{"compound": "FeCoN₂", "space_group": "No. 160", "method": "r2SCAN meta-GGA", "B/G": 2.71, "P-wave velocity VP [km/s]": 5.90, "sound velocity vT (shear mode) [km/s]": 2.93, "mean sound velocity vm [km/s]": 3.29, "ΘD [K]": 451, "minimum lattice thermal conductivity [W m⁻¹ K⁻¹]": 1.4}
{"compound": "Nb₃Ba₇O₁₅", "space_group": "No. 1", "method": "r2SCAN meta-GGA", "B/G": 2.74, "P-wave velocity VP [km/s]": 4.42, "sound velocity vT (shear mode) [km/s]": 2.19, "mean sound velocity vm [km/s]": 2.46, "ΘD [K]": 286, "minimum lattice thermal conductivity [W m⁻¹ K⁻¹]": 0.75}
{"compound": "InCoTi₂", "space_group": "No. 12", "method": "r2SCAN meta-GGA", "remark": "metallic, and in good metals electrons carry most of the heat", "B/G": 2.21, "P-wave velocity VP [km/s]": 5.16, "sound velocity vT (shear mode) [km/s]": 2.74, "mean sound velocity vm [km/s]": 3.06, "ΘD [K]": 356, "minimum lattice thermal conductivity [W m⁻¹ K⁻¹]": 0.90}
{"compound": "Zn₃V", "space_group": "No. 123", "method": "r2SCAN meta-GGA", "remark": "metallic, and in good metals electrons carry most of the heat", "B/G": 1.49, "P-wave velocity VP [km/s]": 5.18, "sound velocity vT (shear mode) [km/s]": 3.08, "mean sound velocity vm [km/s]": 3.41, "ΘD [K]": 422, "minimum lattice thermal conductivity [W m⁻¹ K⁻¹]": 1.1}
{"compound": "RuVZr", "space_group": "No. 74", "method": "r2SCAN meta-GGA", "remark": "metallic, and in good metals electrons carry most of the heat", "B/G": 3.13, "P-wave velocity VP [km/s]": 5.81, "sound velocity vT (shear mode) [km/s]": 2.75, "mean sound velocity vm [km/s]": 3.10, "ΘD [K]": 363, "minimum lattice thermal conductivity [W m⁻¹ K⁻¹]": 0.98}
{"compound": "C6H10NNaO9S", "space_group": "P-1", "method": "r2SCAN+rVV10", "B/G": 2.28, "P-wave velocity VP [km/s]": 4.45, "sound velocity vT (shear mode) [km/s]": 2.34, "mean sound velocity vm [km/s]": 2.61, "ΘD [K]": 371, "minimum lattice thermal conductivity [W m⁻¹ K⁻¹]": 1.2}
{"compound": "AgPdIrO6", "space_group": "P-31c", "method": "r2SCAN meta-GGA", "remark": "metallic, and in good metals electrons carry most of the heat", "B/G": 3.12, "P-wave velocity VP [km/s]": 4.38, "sound velocity vT (shear mode) [km/s]": 2.08, "mean sound velocity vm [km/s]": 2.34, "ΘD [K]": 305, "minimum lattice thermal conductivity [W m⁻¹ K⁻¹]": 0.91}
{"compound": "Al₃NiZr₂", "space_group": "No. 166", "method": "r2SCAN meta-GGA", "remark": "metallic, and in good metals electrons carry most of the heat", "B/G": 1.38, "P-wave velocity VP [km/s]": 6.93, "sound velocity vT (shear mode) [km/s]": 4.21, "mean sound velocity vm [km/s]": 4.65, "ΘD [K]": 543, "minimum lattice thermal conductivity [W m⁻¹ K⁻¹]": 1.3}
{"compound": "HoBi2O4Br", "space_group": "P4/mmm", "method": "r2SCAN meta-GGA", "B/G": 1.77, "P-wave velocity VP [km/s]": 3.91, "sound velocity vT (shear mode) [km/s]": 2.22, "mean sound velocity vm [km/s]": 2.46, "ΘD [K]": 284, "minimum lattice thermal conductivity [W m⁻¹ K⁻¹]": 0.69}
{"compound": "AlCa₂F₇", "space_group": "No. 62", "method": "r2SCAN meta-GGA", "B/G": 3.71, "P-wave velocity VP [km/s]": 5.84, "sound velocity vT (shear mode) [km/s]": 2.60, "mean sound velocity vm [km/s]": 2.93, "ΘD [K]": 374, "minimum lattice thermal conductivity [W m⁻¹ K⁻¹]": 1.1}
{"compound": "stannic pyrophosphate", "space_group": "No. 14", "method": "r2SCAN meta-GGA", "B/G": 1.40, "P-wave velocity VP [km/s]": 4.98, "sound velocity vT (shear mode) [km/s]": 3.01, "mean sound velocity vm [km/s]": 3.33, "ΘD [K]": 415, "minimum lattice thermal conductivity [W m⁻¹ K⁻¹]": 1.1}
{"compound": "K3TlBr4", "space_group": "I4/mmm", "method": "r2SCAN+rVV10", "B/G": 2.21, "P-wave velocity VP [km/s]": 2.82, "sound velocity vT (shear mode) [km/s]": 1.50, "mean sound velocity vm [km/s]": 1.67, "ΘD [K]": 152, "minimum lattice thermal conductivity [W m⁻¹ K⁻¹]": 0.30}